r²SCAN predicts that BaIrZn2In (space group P4/mmm) has a states at Fermi level with spin-orbit coupling of 0.42 per eV per atom.